Within MACE-MPA-0 (machine-learned potential), Sr2AgCu [R3m] is found to have a lowest zone-center optical phonon frequency (negative if imaginary) of 71.66 cm⁻¹.
CaInN [P4/nmm] was studied in DFT-r2SCAN, where its lowest zone-center optical phonon frequency (negative if imaginary) equals 105.0 cm⁻¹.
ordered Ga0.8Al0.2P0.8As0.2 [I-4m2] was studied in DFT-r2SCAN, where its lowest zone-center optical phonon frequency (negative if imaginary) equals 74.79 cm⁻¹.
Within PET-MAD-S 1.6 (machine-learned potential), GaAl2N3 [I4/mmm] (5 GPa) is found to have a lowest zone-center optical phonon frequency (negative if imaginary) of 210.9 cm⁻¹, a mean phonon thermal conductivity κph at a temperature of 300 K of 25.76 W m-1 K-1, a lattice thermal conductivity perpendicular to the c axis at 300 K of 28.09 W m-1 K-1, a c-axis lattice thermal conductivity at 300 K of 21.09 W m-1 K-1 and a mean κ_lat of the monoisotopic crystal at T = 300 K of 25.95 W m-1 K-1.
Within DFT-PBEsol, Ni3Sn [P63/mmc] is found to have a lowest zone-center optical phonon frequency (negative if imaginary) of 103.2 cm⁻¹.
RhGaS [Pmn21] was studied in PET-OMat-S (machine-learned potential), where its lowest zone-center optical phonon frequency (negative if imaginary) equals 86.22 cm⁻¹.
Ga5As4Sb [Imm2] (on the lattice of Al5As4Sb) was studied in DFT-r2SCAN, where its lowest zone-center optical phonon frequency (negative if imaginary) equals 58.01 cm⁻¹.
BrCl [Cmcm] (+1% biaxial strain in the (100) plane) was studied in rVV10 (remark: doubtful: it relaxed to a cell whose proportions differ from the given one's by over 8%), where its lowest zone-center optical phonon frequency (negative if imaginary) equals 45.94 cm⁻¹.
Pd5Hf [Cmmm] was studied in SevenNet-l3i5 (machine-learned potential), where its lowest zone-center optical phonon frequency (negative if imaginary) equals 97.64 cm⁻¹.
Ni2Co3 [R-3m] was studied in DFT-PBEsol, where its lowest zone-center optical phonon frequency (negative if imaginary) equals 97.53 cm⁻¹.
Rb2PdS2 [Immm] (-0.5% [100] uniaxial strain) was studied in DFT-r2SCAN, where its lowest zone-center optical phonon frequency (negative if imaginary) equals 58.43 cm⁻¹, its ⟨ε∞⟩ equals 5.074 and its directionally averaged long-wavelength refractive index equals 2.253.
Within PET-OMAD-S (machine-learned potential), Ca4PBiBr2 [P2/m] is found to have a lowest zone-center optical phonon frequency (negative if imaginary) of 19.47 cm⁻¹.
Within DFT-PBEsol, Rb2AgCl7 [C2/m] is found to have a lowest zone-center optical phonon frequency (negative if imaginary) of 43.16 cm⁻¹.
Within DFT (LDA), Br3F [Cmc21] is found to have a lowest zone-center optical phonon frequency (negative if imaginary) of 10.99 cm⁻¹.
Nb8Ir [I4/mmm] was studied in SevenNet-l3i5 (machine-learned potential), where its lowest zone-center optical phonon frequency (negative if imaginary) equals 78.52 cm⁻¹.
Within PET-OMat-S (machine-learned potential), TlSnBi [R3m] is found to have a lowest zone-center optical phonon frequency (negative if imaginary) of 29.59 cm⁻¹.
Within HSE12s, SrAuZnSi2 [I-4m2] is found to have a lowest zone-center optical phonon frequency (negative if imaginary) of 65.55 cm⁻¹.
Al3B2As5 [Imm2] (-1.5% (100) biaxial strain) was studied in DFT-r2SCAN, where its lowest zone-center optical phonon frequency (negative if imaginary) equals 81.12 cm⁻¹.
LaPd6Pb [P4/mmm] was studied in DFT-PBEsol, where its lowest zone-center optical phonon frequency (negative if imaginary) equals 77.87 cm⁻¹.
lithium zinc arsenide [P4/nmm] was studied in DFT-PBEsol, where its lowest zone-center optical phonon frequency (negative if imaginary) equals 72.06 cm⁻¹.
Within DFT-r2SCAN, FrCsAt2 [P4/mmm] (+0.8% (001) biaxial strain) is found to have a lowest zone-center optical phonon frequency (negative if imaginary) of 28.27 cm⁻¹, a ⟨ε∞⟩ of 3.420, a directionally averaged long-wavelength refractive index of 1.849 and a Δn (ne − no) of -0.001.
Within PET-OMat-S+D3(BJ) (machine-learned potential), ordered GaP0.4As0.4Sb0.2 [R3m] (3 GPa) is found to have a lowest zone-center optical phonon frequency (negative if imaginary) of 33.58 cm⁻¹.
NaAuF6 [R-3] was studied in BEEF-vdW, where its lowest zone-center optical phonon frequency (negative if imaginary) equals -76.26 cm⁻¹.
ordered In0.5Ga0.5As0.5Sb0.5 [I212121] was studied in DFT-r2SCAN, where its lowest zone-center optical phonon frequency (negative if imaginary) equals 53.80 cm⁻¹, its mean phonon thermal conductivity κph at a temperature of 300 K equals 12.07 W m-1 K-1 and its mean κ_lat of the monoisotopic crystal at T = 300 K equals 12.15 W m-1 K-1.